Formula  Space group  Method  Result
MoP$_{2}$  C2/m, No. 12  r²SCAN  lowest ω$_{opt}$(Γ) (< 0 if imaginary) 187.8 cm⁻¹; mean linear expansion coefficient α at room temperature 6.454 ppm/K; mode-averaged Grüneisen parameter at room temperature 1.467; C$_{p}$ at room temperature 64.71 J/(mol K); standard entropy at 298.15 K 62.01 J/(mol K)
LaRhH6  R-3m  GGA-PBEsol  lowest ω$_{opt}$(Γ) (< 0 if imaginary) 84.90 cm⁻¹; mean linear expansion coefficient α at room temperature 15.56 ppm/K; CTE perpendicular to c at room temperature 17.52 ppm/K; c-axis coefficient of thermal expansion (CTE) at room temperature 11.63 ppm/K; mode-averaged Grüneisen parameter at room temperature 1.536; C$_{p}$ at room temperature 93.60 J/(mol K)
PbSiS₄  I-4  PET-OMAD-S (machine-learned potential)  lowest ω$_{opt}$(Γ) (< 0 if imaginary) 73.96 cm⁻¹; mean linear expansion coefficient α at room temperature 8.420 ppm/K; mode-averaged Grüneisen parameter at room temperature 0.232; C$_{p}$ at room temperature 131.58 J/(mol K); standard entropy at 298.15 K 195.54 J/(mol K)
Al2B4N5As  R3  GGA-PBEsol  lowest ω$_{opt}$(Γ) (< 0 if imaginary) 214.8 cm⁻¹; direction-averaged optical dielectric constant 5.933; mean linear expansion coefficient α at room temperature 3.485 ppm/K; mode-averaged Grüneisen parameter at room temperature 0.812; C$_{p}$ at room temperature 165.1 J/(mol K); standard entropy at 298.15 K 108.23 J/(mol K)